{"formula": "GeS2", "sg": "I-42d", "case": "Co on Ge's site", "xc": "DFT-HSE06", "(−2/−3) triple acceptor level above the valence band [eV]": 3.46, "(−2/−3) triple acceptor level below the conduction band [eV]": 0.24}
{"formula": "HgZnS2", "sg": "Cm, monoclinic", "case": "Li incorporated on the Hg sublattice (Li_Hg), on the 2a site, fractional coordinates 0, 0, 0", "xc": "DFT-HSE06", "(+1/−1) transition level above the valence band [eV]": 0.27, "(+1/−1) transition level below the conduction band [eV]": 1.25}
{"formula": "orthorhombic yttrium tungstate", "case": "W-on-Y antisite defect (W_Y)", "xc": "DFT-HSE06", "(+3/+2) triple donor level above the valence band [eV]": 1.71, "(+3/+2) triple donor level below the conduction band [eV]": 4.45, "(+2/+1) double donor level above the valence band [eV]": 2.79, "(+2/+1) double donor level below the conduction band [eV]": 3.37, "(+1/0) donor level above the valence band [eV]": 3.81, "(+1/0) donor level below the conduction band [eV]": 2.35}
{"formula": "CaMg(AsO4)F", "sg": "C2/c", "case": "Mg vacancy", "xc": "DD-RSH-CAM", "(+3/+2) triple donor level above the valence band [eV]": 0.79, "(+3/+2) triple donor level below the conduction band [eV]": 8.04, "(+2/+1) double donor level above the valence band [eV]": 3.14, "(+2/+1) double donor level below the conduction band [eV]": 5.70, "(−1/−2) double acceptor level above the valence band [eV]": 3.49, "(−1/−2) double acceptor level below the conduction band [eV]": 5.34}
{"formula": "CdGa4P4S", "sg": "R3m, rhombohedral", "case": "vacant Cd site (Va_Cd)", "xc": "DFT-HSE06", "remark": "further charges may be stable", "(−1/−2) double acceptor level above the valence band [eV]": 0.82, "(−1/−2) double acceptor level below the conduction band [eV]": 1.54}
{"formula": "monoclinic NaSbS2", "sg": "C2/c", "case": "S vacancy", "xc": "r2SCAN with HSE06 band edges", "(+2/0) transition level above the valence band [eV]": 0.31, "(+2/0) transition level below the conduction band [eV]": 1.26}
{"formula": "Sr3ScP3", "sg": "P21/c, monoclinic", "case": "Mn incorporated on the Sc sublattice (Mn_Sc)", "xc": "r2SCAN+rVV10 with HSE06 band edges", "remark": "further charges may be stable", "(+2/+1) double donor level above the valence band [eV]": 0.36, "(+2/+1) double donor level below the conduction band [eV]": 1.99}
{"formula": "2H-WS2", "sg": "P63/mmc", "case": "N on S's site", "xc": "DFT-HSE06", "(0/−1) acceptor level above the valence band [eV]": 0.22, "(0/−1) acceptor level below the conduction band [eV]": 1.29}
{"formula": "BaRh2Si9", "sg": "C2/c, monoclinic", "case": "vacant Ba site (Va_Ba)", "xc": "DFT-HSE06", "(0/−1) acceptor level above the valence band [eV]": 0.00, "(0/−1) acceptor level below the conduction band [eV]": 0.34, "(−1/−2) double acceptor level above the valence band [eV]": 0.01, "(−1/−2) double acceptor level below the conduction band [eV]": 0.33}
{"formula": "Rb2AgAs3Se6", "sg": "P21/c, monoclinic", "case": "F incorporated on the Se sublattice (F_Se), on the 4e position, fractional coordinates 0.09, 0.24, 0.05", "xc": "DFT-HSE06", "(+1/−1) transition level above the valence band [eV]": 1.37, "(+1/−1) transition level below the conduction band [eV]": 0.77}
{"formula": "amorphous GeO2", "case": "Ir on Ge's site, mean over sites", "xc": "DFT-HSE06", "remark": "this method failed its lab check; a learned potential made the glass", "(+1/0) donor level above the valence band [eV]": 2.29, "(+1/0) donor level below the conduction band [eV]": 2.94, "(0/−1) acceptor level above the valence band [eV]": 3.84, "(0/−1) acceptor level below the conduction band [eV]": 1.39, "(−1/−2) double acceptor level above the valence band [eV]": 4.68, "(−1/−2) double acceptor level below the conduction band [eV]": 0.54}
{"formula": "zinc oxide", "case": "N–Mg complex (N_O–Mg_Zn)", "xc": "DFT-HSE06", "remark": "the host may rearrange around Mg_Zn–N_O(+3)", "(+3/0) transition level above the valence band [eV]": 0.49, "(+3/0) transition level below the conduction band [eV]": 2.05}
{"formula": "non-crystalline Ga40O60", "case": "vacant Ga site (Va_Ga), mean value for the sites sampled", "xc": "DFT-r2SCAN", "remark": "the same calculation in HSE06 failed its lab check; a learned potential made the glass", "(−1/−2) double acceptor level above the valence band [eV]": 1.32, "(−2/−3) triple acceptor level above the valence band [eV]": 1.19, "(−1/−3) transition level above the valence band [eV]": 1.26}
{"formula": "CaAcAgTe3", "sg": "P21/m, monoclinic", "case": "Ca-on-Ac antisite defect (Ca_Ac)", "xc": "r2SCAN+rVV10 with HSE06 band edges", "(0/−1) acceptor level above the valence band [eV]": 0.04, "(0/−1) acceptor level below the conduction band [eV]": 1.44}
{"formula": "Ba5SnTe6", "sg": "C2/m, monoclinic", "case": "Sn-on-Te antisite defect (Sn_Te), atomic position 4i: 0.26, 0, 0.74", "xc": "DFT-HSE06", "remark": "further charges may be stable", "(−1/−2) double acceptor level above the valence band [eV]": 1.67, "(−1/−2) double acceptor level below the conduction band [eV]": 0.63}
{"formula": "MgGe2O5", "sg": "P-1", "case": "Cr on Mg's site", "xc": "r2SCAN with HSE06 band edges", "remark": "further charges may be stable", "(+3/+2) triple donor level above the valence band [eV]": 0.56, "(+3/+2) triple donor level below the conduction band [eV]": 4.10, "(+2/+1) double donor level above the valence band [eV]": 0.74, "(+2/+1) double donor level below the conduction band [eV]": 3.92, "(+1/0) donor level above the valence band [eV]": 3.98, "(+1/0) donor level below the conduction band [eV]": 0.68}
{"formula": "dicalcium aluminate", "sg": "Fmmm, orthorhombic", "case": "Mg incorporated on the Al sublattice (Mg_Al), 8g (0.32, 0, 0)", "xc": "r2SCAN with HSE06 band edges", "remark": "further charges may be stable", "(0/−1) acceptor level above the valence band [eV]": 0.80, "(0/−1) acceptor level below the conduction band [eV]": 4.36}
{"formula": "AgCu2TaSe4", "sg": "P-42m", "case": "F on Se's site", "xc": "r2SCAN+rVV10 with HSE06 band edges", "(+1/0) donor level above the valence band [eV]": 1.46, "(+1/0) donor level below the conduction band [eV]": 0.85, "(0/−1) acceptor level above the valence band [eV]": 1.61, "(0/−1) acceptor level below the conduction band [eV]": 0.70}
{"formula": "γ-tantalum oxynitride", "case": "N-on-O antisite defect (N_O), atomic position 4i: 0.36, 0, 0.79", "xc": "DD-RSH-CAM", "(+3/+2) triple donor level above the valence band [eV]": 0.74, "(+3/+2) triple donor level below the conduction band [eV]": 3.12}
{"formula": "ZrOS", "sg": "P213", "case": "N on S's site", "xc": "r2SCAN with HSE06 band edges", "(+3/+2) triple donor level above the valence band [eV]": 0.27, "(+3/+2) triple donor level below the conduction band [eV]": 3.27, "(+2/+1) double donor level above the valence band [eV]": 0.60, "(+2/+1) double donor level below the conduction band [eV]": 2.94, "(+1/−1) transition level above the valence band [eV]": 1.00, "(+1/−1) transition level below the conduction band [eV]": 2.54}
{"formula": "alpha-aluminum oxide", "case": "Si–Si complex (Si_Al–Si_Al)", "xc": "DFT-HSE06", "(+2/−2) transition level above the valence band [eV]": 6.42, "(+2/−2) transition level below the conduction band [eV]": 1.69}
{"formula": "MgHgZn2S4", "sg": "I-42m", "case": "Li on Zn's site", "xc": "r2SCAN with HSE06 band edges", "(+1/0) donor level above the valence band [eV]": 0.25, "(+1/0) donor level below the conduction band [eV]": 2.43, "(0/−1) acceptor level above the valence band [eV]": 0.33, "(0/−1) acceptor level below the conduction band [eV]": 2.35}
{"formula": "4H-SiC", "sg": "P63mc", "case": "P on Si's site next to Ti on Si's site", "xc": "DFT-HSE06", "(+1/0) donor level above the valence band [eV]": 2.44, "(+1/0) donor level below the conduction band [eV]": 0.70}
{"formula": "AgGeSbO5", "sg": "C2/c, monoclinic", "case": "N incorporated on the O sublattice (N_O), crystallographic site 8f, atomic coordinates (0.11, 0.2, 0.62)", "xc": "DD-RSH-CAM", "(+1/0) donor level above the valence band [eV]": 0.33, "(+1/0) donor level below the conduction band [eV]": 3.41, "(0/−1) acceptor level above the valence band [eV]": 2.36, "(0/−1) acceptor level below the conduction band [eV]": 1.39}
{"formula": "hafnia", "sg": "Pca21, orthorhombic", "case": "Al incorporated on the Hf sublattice (Al_Hf)", "xc": "DFT-r2SCAN", "remark": "the host may rearrange around Al_Hf(+1)", "(+1/0) donor level above the valence band [eV]": -0.15}
{"formula": "calcium nitride fluoride", "sg": "Fd-3m, cubic", "case": "vacant N site (Va_N)", "xc": "DFT-HSE06", "(+3/+2) triple donor level above the valence band [eV]": 0.10, "(+3/+2) triple donor level below the conduction band [eV]": 2.89}
{"formula": "non-crystalline Al20La20O60", "case": "P incorporated on the Al site (P_Al), mean value for the sites sampled", "xc": "DFT-HSE06", "remark": "this method failed its lab check; a learned potential made the glass; the carrier often lies away from the defect", "(+2/+1) double donor level above the valence band [eV]": 4.58, "(+2/+1) double donor level below the conduction band [eV]": 0.69, "(+1/0) donor level above the valence band [eV]": 2.75, "(+1/0) donor level below the conduction band [eV]": 2.51}
{"formula": "potassium tritelluride", "sg": "Pnma, orthorhombic", "case": "vacant Te site (Va_Te), Wyck. 4c, x/a = 0.24, y/b = 0.25, z/c = 0.79", "xc": "DFT-HSE06", "(0/−2) transition level above the valence band [eV]": 1.15, "(0/−2) transition level below the conduction band [eV]": 0.12}
{"formula": "beta-hafnium molybdate", "case": "Mo-on-Hf antisite defect (Mo_Hf)", "xc": "DD-RSH-CAM", "(+2/+1) double donor level above the valence band [eV]": 2.50, "(+2/+1) double donor level below the conduction band [eV]": 3.05, "(+1/0) donor level above the valence band [eV]": 3.22, "(+1/0) donor level below the conduction band [eV]": 2.33}
{"formula": "Bi2(SeO3)2(SeO4)", "sg": "C2/c, monoclinic", "case": "H interstitial (H_i)", "xc": "r2SCAN with HSE06 band edges", "(+1/−1) transition level above the valence band [eV]": 2.37, "(+1/−1) transition level below the conduction band [eV]": 2.62}
{"formula": "BaTa2V2O11", "sg": "R-3m, rhombohedral", "case": "vacant O site (Va_O), crystallographic site 9d, x/a = 0.5, y/b = 0, z/c = 0.5", "xc": "r2SCAN with HSE06 band edges", "remark": "further charges may be stable; By its imaginary polar vibration the perfect crystal would distort at 0 K, and these numbers are for the undistorted form", "(+2/+1) double donor level above the valence band [eV]": 3.23, "(+2/+1) double donor level below the conduction band [eV]": 0.86}
{"formula": "high-temperature La2WO6", "case": "vacant La site (Va_La), on the 2a site, fractional coordinates 0, 0.04, 0", "xc": "DFT-HSE06", "remark": "further charges may be stable", "(0/−1) acceptor level above the valence band [eV]": 1.67, "(0/−1) acceptor level below the conduction band [eV]": 2.67, "(−1/−3) transition level above the valence band [eV]": 1.76, "(−1/−3) transition level below the conduction band [eV]": 2.58}